Computed values

With r²SCAN, we obtain for PtAg5(110) surface (P4/mmm, #123) (t_film = 4.0 Å) a γ_surf of 1.22 J/m2.
With r²SCAN, we obtain for CoRu3(110) surface (Cmmm, #65) a γ_surf of 2.42 J/m2.
Calculations on ordered NiGe0.125Si0.875(11-2) surface (P-1, #2) (nonmagnetic calculation) with r²SCAN yield a γ_surf of 1.83 J/m2.
Calculations on IrAl3(0001) surface (P6_3/mmc, #194) (t_film = 11.6 Å) with HSE (remark: doubtful: it includes the strain energy of another functional's geometry) yield a γ_surf of 1.63 J/m2.
Calculations on the (001) surface of D022 VPd3 (I4/mmm) (ending in half a plane of Pd over VPd) with r²SCAN yield a γ_surf of 1.97 J/m2.
Calculations on ZnMn3Te4(111) surface (P-43m, #215) with r²SCAN+rVV10 (remark: may be polar) yield a γ_surf of 0.59 J/m2.
Calculations on the (01-12) surface of Mg3ZnO4 (R-3m) (ending in half a plane of O over half a plane of Mg, half a plane of O and MgZn) with r²SCAN yield a γ_surf of 1.92 J/m2.
With HSE, we obtain for Ru2NiCu(110) surface (P4/mmm, #123) (t_film = 5.4 Å) (remark: doubtful: it includes the strain energy of another functional's geometry) a γ_surf of 2.63 J/m2.
With GGA-PBEsol, we obtain for ordered W0.5Mo0.5Ru3(10-11) surface (P-3m1, #164) (t_film = 8.3 Å) a γ_surf of 3.24 J/m2.
With r²SCAN, we obtain for the (11-20) surface of Sr3V2O8 (R-3m) a γ_surf of 0.79 J/m2.
Calculations on lithium iodide(110) surface (Fm-3m, #225) (t_film = 6.3 Å) with LDA (VWN) (remark: doubtful: it includes the strain energy of another functional's geometry) yield a γ_surf of 0.33 J/m2.
Calculations on NdPtGa(101) surface (Pnma, #62) (top layer NdPt, then Nd) with r²SCAN yield a γ_surf of 1.04 J/m2.
Calculations on Sn2MoO6(001) surface (P4_2/mnm, #136) with r²SCAN yield a γ_surf of 0.51 J/m2.
Calculations on MnPt3B(100) surface (Pm-3m, #221) with r²SCAN (remark: perhaps lowered by a distortion) yield a γ_surf of 0.79 J/m2.
Calculations on Mg3Au2Ag2(0001) surface (R-3m, #166) (t_film = 6.7 Å) with HISS (remark: doubtful: it includes the strain energy of another functional's geometry) yield a γ_surf of 0.92 J/m2.
Calculations on Fe3Pt(100) surface (I4/mmm, #139) (t_film = 7.3 Å) with r²SCAN yield a γ_surf of 2.29 J/m2.
Calculations on Ag5Se4(001) surface (I4/m, #87) (t_film = 8.6 Å) with GGA-PBEsol yield a γ_surf of 0.21 J/m2.
With r²SCAN+rVV10, we obtain for germanium(II) fluoride(111) surface (P2_12_12_1, #19) a γ_surf of 0.28 J/m2.
With r²SCAN, we obtain for Nb5B6(101) surface (Cmmm, #65) a γ_surf of 3.04 J/m2.
With r²SCAN, we obtain for the (001) surface of OsSb2O6 (P-1) a γ_surf of 0.61 J/m2.
Calculations on Ni2Sn3(0001) surface (P6_3/mmc, #194) (t_film = 6.2 Å) with HSE (remark: doubtful: it includes the strain energy of another functional's geometry) yield a γ_surf of 0.88 J/m2.
With r²SCAN, we obtain for Cu5Au(001) surface (Cmmm, #65) a γ_surf of 1.57 J/m2.
Calculations on ordered Ga0.75Al0.25(010) surface (Cmmm, #65) (top layer a half layer of GaAl, then 2 Ga) with r²SCAN yield a γ_surf of 0.59 J/m2.
Calculations on Pt7InSb2(001) surface (I4/mmm, #139) with r²SCAN+rVV10 yield a γ_surf of 1.24 J/m2.